We ran r²SCAN on the (10-1) surface of monoclinic NiPt3Si4 (P21/m, No. 11) (terminated by PtSi over Ni) and found that its work function φ is 5.1 eV.

We ran r2SCAN+SOC on the (010) surface of monoclinic LaPdCuSn2 (P21/m, No. 11) (d_slab = 13.4 Å) and found that its work function φ is 4.1 eV.

We ran r2SCAN+rVV10 on the (001) surface of tetragonal Sc6Pt5 (I4/mmm, No. 139) and found that its work function φ is 3.8 eV.

We ran r²SCAN on the (111) surface of C15 ZrZn2 (terminated by 3 Zn over Zr) and found that its work function φ is 4.7 eV.

We ran r²SCAN on the (10-11) surface of Ni2CuSn4 (R-3m) (7.1 Å film) and found that its work function φ is 4.4 eV.